First-principles data

Within MACE-MPA-0 (machine-learned potential), Hg3Mg2OTe4 in R3m, rhombohedral is found to have a volume of 32.2 Å³ per atom. ZrTa6C7 (zirconium tantalum carbide) in C2/m, monoclinic (+1% equibiaxial strain in (001)) was studied in PET-MAD-S 1.6 (machine-learned potential), where its volume equals 11.5 Å³ per atom.